DFT results

formula & symmetry & case & functional & computed largest eigenvalue gap in the neighborhood of the Fermi level [eV] & computed energy gap between occupied and unoccupied states [eV] \\
\hline
As1 K1 Rb2 & P6_3/mmc & substitutional P impurity at the As site (PAs), sublattice concentration 1/8 & HSE12 & 0.688 & 0.688 \\